1. ferroelectric NaNO2: DFT (r2SCAN) magnetic moment 0.00 μB/formula unit
2. KHS2O7 (space group P21/c): DFT (r2SCAN) magnetic moment 0.00 μB/formula unit
3. Co2CuGa4 (space group #123): DFT (r2SCAN) magnetic moment 0.00 μB/formula unit
4. MnCoS (space group #216): revPBE (remark: another spin order may be lower) magnetic moment 4.00 μB/formula unit
5. HfMn2O3 (space group P-62c): HSE03 (remark: another spin order may be lower) magnetic moment 8.07 μB/formula unit
6. Cr6AlSiC4 (space group #187): DFT (PBEsol) (remark: another spin order may be lower) magnetic moment 3.42 μB/formula unit
7. PbHf3O8 (space group #111): DFT (r2SCAN) magnetic moment 0.00 μB/formula unit
8. V5Ru2Pt3 (space group Cmmm): DFT (r2SCAN) magnetic moment 0.00 μB/formula unit
9. NaCaYCdF8 (space group I-4m2): DFT (r2SCAN) magnetic moment 0.00 μB/formula unit
10. CuMnO2 (space group #62): r2SCAN+U magnetic moment 0.00 μB/formula unit
11. BaCoGe (space group #129): r2SCAN+rVV10 magnetic moment 0.00 μB/formula unit
12. LaMn2O6 (space group #162): PBEsol+SOC magnetic moment 5.00 μB/formula unit
13. ThMnPN (space group #129): DFT (r2SCAN) magnetic moment 0.00 μB/formula unit
14. Mg2Ru2O8ClF (space group #8): hybrid DFT (HSE06) (remark: doubtful: it relaxed to a cell whose proportions differ from the given one's by over 8%; another spin order may be lower) magnetic moment 2.00 μB/formula unit
15. Mn2RuC6As6 (space group #162): revTPSS (remark: another spin order may be lower) magnetic moment 10.00 μB/formula unit
16. V2O5 (space group #62): r2SCAN+D4 magnetic moment 0.00 μB/formula unit